Simulation summary

| Crystal | Functional | Conduction band step from the first layer to the second layer [eV] | Valence band step from the second layer to the first layer [eV] | Calculated bandgap of the first layer [eV] | Calculated bandgap of the second layer [eV] |
|---|---|---|---|---|---|
| AlP0.0625As0.9375/Ga0.75Al0.25P heterojunction, strained to GaAs0.3125P0.6875 (001) | HSE06 + spin-orbit coupling | 0.244 | 0.118 | 1.752 | 2.115 |